Calculated properties

Cu₂Mg₃S₄ (space group R-3m, #166); DD-r2SCANH with spin-orbit coupling; calculated band gap 3.29 eV
Cs2S2O8 (space group P21/c); DFT-r2SCAN; field gradient Vzz (Cs) -2.34 ×10²¹ V/m²; field gradient's asymmetry (Cs) 0.90; quadrupole coupling size (Cs) 0.194 MHz; highest NQR line (Cs) 0.038 MHz; field gradient Vzz (S) 7.72 ×10²¹ V/m²; field gradient's asymmetry (S) 0.09
Hg4Te2SeS (space group I-42m), electrons; HSE06+SOC; Seebeck coefficient at 300 K (doping 1e+18 per cm³) -84 μV/K; Seebeck coefficient at 300 K (doping 1e+19 per cm³) -55 μV/K
Tl3Y3SnS8 (space group R-3m); r2SCAN+rVV10; energy above hull 37 meV/atom; cohesive energy 4.67 eV/atom; density 5.15 g/cm³; formation energy with spin-orbit coupling -1.423 eV/atom